With DFT-r2SCAN, we obtain for the (110) surface of Sc4Sb3Se in Cmmm (ending in half a plane of SbSe over 2 Sc) a Se surface-atom displacement along the outward normal, referenced to the slab center of -0.18 Å and a Sb surface-atom displacement along the outward normal, referenced to the slab center of 0.15 Å.